DFT results

compound, space group, functional, remark, total magnetic moment [μB/formula unit]
Sm6ZnCu2Al3, No. 65, DFT-PBEsol, another spin order may be lower, 35.29
Cu2CrSnSe4, No. 121, DFT-PBEsol, another spin order may be lower, 2.80